{"formula": "TbCoGa5", "sg": "P4/mmm, no. 123", "xc": "r2SCAN", "states at the Fermi level [per eV per atom]": 0.26}
{"formula": "KYbO2", "sg": "R-3m, no. 166", "xc": "HSE06+BSE", "binding energy of the lowest direct exciton [eV]": 0.581, "energy of the lowest bright exciton [eV]": 5.175, "refractive index at 589 nm with excitons": 1.915}
{"formula": "MgNiO3", "sg": "Pnma, no. 62", "case": "(100) face, 7.7 Å thin film", "xc": "HSE06", "remark": "doubtful: this k-mesh is coarse for a metal", "surface electron affinity [eV]": 6.17}
{"formula": "In0.375Al0.625As0.4375Sb0.5625/GaAs1−xSbx (x = 0.625) heterojunction on GaP0.25Sb0.75(001)", "xc": "HSE06 with spin–orbit coupling", "electron barrier from the first layer into the second [eV]": -0.436, "hole barrier from the first layer into the second [eV]": -0.224, "computed first layer's gap [eV]": 1.269, "computed second layer's gap [eV]": 0.609}
{"formula": "Hf2Ti4Ga3N3", "sg": "C2/c, no. 15", "xc": "r2SCAN", "computed band gap [eV]": 0.00}
{"formula": "cubic CaF2", "case": "O_{F}–La_{Ca} complex", "xc": "HSE06", "net spin moment (charge +1) [μB]": 1, "net spin moment (charge 0) [μB]": 0}
{"formula": "Zn2Ga2Sn2Sb5As", "sg": "C2", "xc": "PET-OMat-S (machine-learned potential)", "lowest optical phonon at the zone centre (negative if imaginary) [cm⁻¹]": 37.85}
{"formula": "MgP2", "sg": "Pna2_1, no. 33", "xc": "HSE06", "electronic permittivity": 6.45, "refractive index": 2.54, "birefringence": 0.275, "reflectance below the gap": 0.189, "electronic polarisability [Å³ per formula unit]": 10.7}